According to SevenNet-0 (machine-learned potential), YScAu2Cd2 (P4/mmm, No. 123) ((110) plane strained biaxially by +3%) has an energy difference ΔE with respect to the unstrained lattice of 13.12 meV/atom and an average of the two in-plane principal stresses (tension taken as positive) of 3.054 GPa.